rhombohedral Ar [#166], at 2 gigapascals
functional: r2SCAN+D3(BJ)
enthalpy relative to the bcc structure: -11.68 meV/atom

hexagonal LaPt₃Ga₂ [#191]
functional: r²SCAN
bulk modulus: 160 GPa

orthorhombic BaGe₂O₅ [#64], vacancy on the Ge sublattice (VGe), 8f site, fractional coordinates 0, -0.0, 0.36
functional: r2SCAN with HSE06 band edges
emission width at 300 K (electron capture at charge +1): 0.71 eV

double perovskite Ca₂MgTeO₆
functional: r²SCAN
static permittivity: 12.7

a-SiN (atomic ratio Si:N = 42.9:57.1), holes trapped by the film itself, average over sites
functional: HSE06
remark: this method missed its lab check in oxides; a learned potential made the glass; only 2 of 6 sites gave a value
vertical level above valence band (charge +2 to +1): 3.62 eV
vertical level below conduction band (charge +2 to +1): 0.69 eV

Cu2Sn2Te3 [P21/c]
functional: PET-OMAD-S (machine-learned potential)
volume: 24.0 Å³ per atom

Ag6W3O8(TeO3)4 [C2/c], Te on Ag's site, site 8f at 0.11 0.15 0.7
functional: HSE06
transition level above valence band (+3/+1): 1.68 eV
transition level below conduction band (+3/+1): 2.21 eV
transition level above valence band (+1/-1): 2.05 eV
transition level below conduction band (+1/-1): 1.84 eV

monoclinic Hf₂TiNiPd₃As₄ [#6]
functional: r²SCAN
states at the Fermi level: 0.089 per eV per atom

orthorhombic FeO [#71], gap: HSE06, wavelength: 589, thickness: 500
functional: r2SCAN+U with independent particles and HSE06's gap
spread of the onset of absorption between polarisations: 0.70 eV
absorption coefficient at 589 nm: 0.00 per μm
limiting solar efficiency of a film 500 nm thick: 2.4 %
electronic permittivity by independent particles: 4.76
expt.: FeO (Fm-3m): electronic permittivity = 11.13 (298 K, IR reflectivity)

monoclinic MgTl₂Cl₄ [#12]
functional: PET-OMat-S (machine-learned potential)
volume: 28.5 Å³ per atom

NaDyNiWO6 [P21], at 600 K
functional: r2SCAN+U
lattice thermal conductivity (a): 2.5 W/(m K)
lattice thermal conductivity (b): 2.5 W/(m K)
lattice thermal conductivity (c): 2.1 W/(m K)

Cs2In3Cl5 [C2/m]
functional: r2SCAN+rVV10 shifted to the HSE06 gap
refractive index at 589 nm (along a): 2.09
refractive index at 589 nm (along b): 2.38
refractive index at 589 nm (perpendicular to the ab plane): 2.41